## SmPdHg (space group P-62m)
r2SCAN results
remark: 4f levels left out
E above hull: 0.0 meV per atom
DOS at EF: 0.69 per eV per atom
bare Sommerfeld coefficient: 4.89 mJ/(mol K²)
D_calc: 11.44 g cm⁻³
DFT+SOC formation energy: -0.792 eV atom⁻¹

## Co3Cu2 (space group R-3m)
PBEsol+DMFT results
electronic specific heat coefficient Cel/T: 68.10 mJ/(mol K²)